Task: estimate the r²SCAN result for amorphous indium zinc tin hafnium oxide (Zn/(In+Zn+Sn+Hf) = 0.22, Sn/(In+Zn+Sn+Hf) = 0.18, Hf/(In+Zn+Sn+Hf) = 0.09) (remark: a learned potential made the glass).
Answer: low-frequency dielectric constant 16.721

Q: What does r2SCAN+rVV10 give for C7H7NO6Sr (P-1)?
A: The abs(C_Q) for N is 4.53 MHz and the highest zero-field quadrupole resonance frequency of the N nuclei is 3.70 MHz.

Task: estimate the r2SCAN+rVV10 result for a film of cubic MgO(100) on cubic Dy2O3(110).
Answer: W_sep 1.04 J m-2, shortest nearest-neighbour distance across the interface 2.12 Å and interface dipole Δ 0.212 eV

Task: estimate the r2SCAN+D3(BJ) result for an Al atom occupying a Pt lattice site (Al_Pt) in O8PtS2 (C2/m) (site fraction 1/4).
Answer: theoretical widest band gap in the vicinity of the Fermi level 2.242 eV and theoretical E_gap (HOMO-LUMO) 0.000 eV